crystal & symmetry & case & functional & result \\
\hline
Sr4Sn5Ge2 & P2/m & - & r²SCAN & DOS at EF with SOC 0.43 per eV per atom \\
YFeF6 & C2/m & sheet, 2 layers & LDA & magnetization M 0.62 Bohr magnetons per atom \\
LaMn2Ga2C & P4/mmm & - & PBEsol & volume 14.5 A^3/atom \\
Hg3S2F2 & I213 & oxygen dopant on a fluorine site, 25% O & B1WC & calculated largest energy gap near the Fermi level 0.911 eV; calculated gap between the highest occupied and lowest unoccupied levels 0.000 eV; total spin magnetic moment of the cell 1 Bohr magnetons; maximum spin magnetic moment on a single atom 0.578 Bohr magnetons \\
TlBa2ReO6 & R-3 & - & r2SCAN + spin-orbit coupling & spin splitting ΔEVB 0.00 meV; linear spin-splitting coefficient for holes 0.00 eV Å; CB spin splitting 0.00 meV; conduction-band spin-splitting coefficient α 0.00 eV Å \\
PoO2 & Fm-3m & - & r²SCAN & electron density-of-states effective mass 1.2 mₑ; electron effective density of states (Nc) at 300 K 3.3e+19 per cm³; energy difference between the first and second conduction bands 2.84 eV; valence-band hole effective mass 1.1 mₑ; hole density-of-states effective mass 2.8 mₑ; effective DOS Nv (T = 300 K) 1.2e+20 per cm³ \\
TaVW2 & F-43m & - & r²SCAN & C11 381 GPa; C12 193 GPa; C44 56.2 GPa \\
La5GdN6 & P1 & - & r²SCAN & formation energy relative to the convex hull 16 meV per atom; atomisation energy per atom 5.92 eV/atom; volumetric mass density 7.11 g/cc \\
Zn2SnSiAs4 & I-4 & (110) facet & r²SCAN & surface energy per unit area 0.71 J/m^2 \\
InSc2Al4N7 & R3m & +2% biaxial strain in the (0001) plane & HSE06 & calculated direct band gap 2.717 eV \\
Nb(110)/Ti2N(110) stack & - & - & r2SCAN+rVV10 & ideal work of separation 3.74 J/m^2; closest atomic contact across the interface 2.19 Å; Φ(Nb) − Φ(Ti2N) 0.997 eV \\
La2ScTaO7 & Imma & - & r²SCAN & strongest IR peak position 329 cm⁻¹; highest infrared intensity among the vibrational modes 1933 km/mol; total IR intensity 13710 km/mol; highest polar longitudinal optical phonon frequency 688 cm⁻¹ \\
Sc7Sb2Te2 & Imm2 & - & r²SCAN & electronic density of states at the Fermi level N(EF) 0.69 per eV per atom \\
Mg3GaN3 & C2/m & - & r²SCAN & volumetric mass density 3.61 g/cc; E_compound − E_competing phases 13 meV per atom; atomisation energy per atom 4.02 eV/atom \\
CsCuPo & C2/m & - & r2SCAN+rVV10 shifted to the HSE06 gap & calculated optical absorption onset relative to Eg 0.14 eV; optical absorption edge at 10 μm⁻¹ (direct transitions only) 2.42 eV; absorption coefficient at 589 nm from direct transitions 7.8 per μm; theoretical maximum power conversion efficiency of a 0.5 μm thick solar cell from direct absorption 22.9 % \\
Ir2In3 & P-3m1 & - & r²SCAN & electronic DOS in a window of about ±0.2 eV centered on the Fermi energy 0.570 states/eV per atom \\